r2SCAN gives Zr₆AuSb₂ (P6̄2m, hexagonal) an energy above hull of 0.0 meV/atom, a cohesive energy of 5.41 eV/atom, a states at Fermi level of 0.61 per eV per atom, an unenhanced Sommerfeld coefficient of 12.96 mJ/(mol K²), a density of 8.17 g/cm³ and a formation energy with spin-orbit coupling of -0.690 eV/atom.

r2SCAN gives MoCrNi₁₄ (P4/mmm, tetragonal) an energy above hull of 38 meV/atom, a cohesive energy of 4.62 eV/atom, a states at Fermi level of 1.17 per eV per atom, an unenhanced Sommerfeld coefficient of 44.2 mJ/(mol K²) and a density of 9.22 g/cm³.